compound; space group; theory; DOS effective mass m*_DOS (holes) [m0]; effective density of states in the valence band at 300 K [cm⁻³]; E(VB) − E(VB−1) [eV]
monoclinic AgB₄O₆F; C2; r2SCAN meta-GGA; 18; 1.9e+21; 0.00